First-principles data

tetragonal UIr2Ge2 (102) (space group P4/nmm) / DFT (r2SCAN) / workfunction: 4.07 eV
orthorhombic Ti5Cu (100) (space group Cmmm), 4.0 Å thick / optB88-vdW (remark: doubtful: it includes the strain energy of another functional's geometry) / specific surface energy: 1.74 J/m2
cubic HfAuGa (space group F-43m) / evGW@r2SCAN / calculated bandgap energy: 0.85 eV
tetragonal LaRh2SnAs (space group P4/nmm) / DFT (r2SCAN) / average volume per atom: 20.4 A^3/atom
tetragonal Sc3Mo4 (space group I4/mmm) / MACE-MPA-0 (machine-learned potential) (remark: without LO-TO splitting) / highest Γ-point phonon frequency: 225 cm^-1
orthorhombic HoCoSi (space group Pnma) / DFT (r2SCAN) / ⟨V_Bader⟩(Ho): 15.3 Å3 / ⟨V_Bader⟩(Co): 15.2 Å3 / ⟨V_Bader⟩(Si): 18.6 Å3
trigonal BaGeRuO6 (space group P312) / hybrid DFT (HSE06) / calculated E_g^dir: 1.72 eV
trigonal Zn2PdF6 (space group P-31m) / DFT (r2SCAN) / heat of formation: -2.17 eV per atom
orthorhombic Ba4BiAsO (space group Cmcm) / r2SCAN+rVV10 / conduction-band density-of-states effective mass: 0.31 mₑ / effective density of states at the conduction band edge at 300 K: 4.3e+18 cm⁻³ / ΔE to next CB: 0.41 eV / m_h*: 0.43 mₑ / hole density-of-states effective mass: 1.2 mₑ / effective density of states for holes at T = 300 K: 3.2e+19 cm⁻³
monoclinic CoHf2Te2 (space group C2/m) / r2SCAN+rVV10 / heat of formation: -0.35 eV per atom
BaNd2S4 (space group I-42d) / hybrid DFT (HSE06) (remark: 4f levels left out) / calculated E_g^dir: 2.93 eV / calculated E_g (with SOC): 2.74 eV
monoclinic La5Ti2O12 (space group C2/m) / DFT (r2SCAN) / V_zz at the Ti nucleus: -4.54 ×10²¹ V/m² / EFG asymmetry (Ti): 0.82 / absolute value of the nuclear quadrupole coupling constant of titanium: 27.1 MHz / Ti NQR frequency ν_NQR (highest line): 5.39 MHz
rhombohedral LaCeAl2O6 (space group R32) / r2SCAN+U / ⟨V_Bader⟩(La): 16.4 Å3 / ⟨V_Bader⟩(Ce): 16.1 Å3 / ⟨V_Bader⟩(Al): 3.1 Å3 / ⟨V_Bader⟩(O): 11.6 Å3
rhombohedral MgAl2O4 (space group R3m) / DFT (r2SCAN) / ab-plane hole mass: 6.5 mₑ / effective mass of holes in the c direction: 7.9 mₑ
orthorhombic MnCoAs (112) (space group Pnma) / DFT (r2SCAN) / workfunction: 4.36 eV
orthorhombic Pd2Al (001) (space group Pnma), Pd-terminated, with Al beneath / DFT (r2SCAN) / workfunction: 4.55 eV
orthorhombic Si2N2O (space group Cmc2_1), interstitial H paired with a Si vacancy (H_{i}–V_{Si}) / hybrid DFT (HSE06) (remark: the host may rearrange around v_Si–H_i(+1); a lower state of v_Si(+1) may be missing; v_Si can rearrange into a lower defect) / association energy (energy released on pairing) for Fermi energy at the valence band edge: 0.93 eV
BaYAgSe3 (space group Cmcm), La on Ba's site, in the growth that favours it most / r2SCAN+rVV10 with HSE06 band edges / energy of formation for net charge +1 with the electron chemical potential at the VBM: -0.35 eV / energy of formation for net charge 0 with the electron chemical potential at the VBM: 1.68 eV
B-type Y2O3 / DFT (r2SCAN) / mean onsite force constant of the yttrium atoms: 246 N/m / mean onsite force constant of the oxygen atoms: 163 N/m
monoclinic InGa4As4Sb (010) (space group Cm), 6.2 Å thick / hybrid DFT (HSE06) / average nearest-neighbor distance: 2.486 Å / film thickness measured between the outermost atomic centers: 4.815 Å / shortest nearest-neighbor distance: 2.420 Å
monoclinic RhSbS4 (space group C2/m) / r2SCAN+rVV10 / centre of gravity of the occupied S 3p states with respect to the top of the valence band: -2.88 eV
BaCaMgP2 (space group Cmc21) / DFT (r2SCAN) / refractive index for light polarized along the a axis: 2.737 / n (E ∥ b): 2.755 / refractive index for light polarized along the c axis: 2.720
Ba3RuO6 (space group P21/c), (11-1) surface / HSE06, as a correction to r2SCAN+rVV10 (remark: from the mean of two faces 0.6 eV apart; about 0.7 eV more on a face of like energy) / surface HSE06 ionization potential: 5.21 eV / electron affinity χ of the lowest-energy surface calculated with HSE06: 3.88 eV
orthorhombic Ga2Al4P3As3 (space group Pmm2), neutral Ga-on-Al antisite (GaAl) (site 1 of 4), 24-atom cell, chemical potentials of the pure elements / DFT (r2SCAN) / ΔE_f: 0.39 eV
amorphous ZnO-SnO2-In2O3-Ga2O3 (29.7 mol% SnO2, 6.6 mol% In2O3 and 3.3 mol% Ga2O3, balance ZnO) / r2SCAN+rVV10 (remark: a learned potential made the glass) / density: 6.050 g/cc / E: 104.553 GPa / mean cation coordination number: 4.783 / average bond length d_avg: 2.027 Å / energy of formation: -1.684 eV per atom
monoclinic InGa2N3 (space group Cc) / DFT (r2SCAN) / Miller's rule coefficient Δ: 0.019 pm/V
MoO3-II (space group P2_1/m), biaxial ε_∥ = +4.5%, (001) plane / DFT (LDA) (remark: without LO-TO splitting) / highest Γ-point phonon frequency: 1024 cm^-1; vs experiment: unstrained MoO3 (Pnma): highest zone-centre phonon = 996 cm⁻¹ (298 K, b_u Mo-O1 stretch, infrared spectroscopy)
hexagonal Na3LuSi2O7 (space group P6_3/m) / DFT (r2SCAN) / energy above the hull (EAH): 9 meV/atom / cohesive energy: 5.72 eV per atom / density: 3.98 g/cc
orthorhombic LaAg2 (space group Cmcm) / DFT (r2SCAN) / Re(ε) at 633 nm: -6.0 / imaginary part of the dielectric function at 633 nm: 17
cubic Eu3Ni4Ga4 (space group I-43m) / DFT (r2SCAN) / compression modulus: 86 GPa
SrCuAgGeSSe3 (space group P1) / DFT-PBEsol / lowest optical phonon frequency at Γ (imaginary shown as negative): 22.91 cm^-1
orthorhombic CdBeO2 (space group Pna2_1) / DFT (r2SCAN) / shortest Be–O distance: 1.64 Å / shortest Cd–O distance: 2.19 Å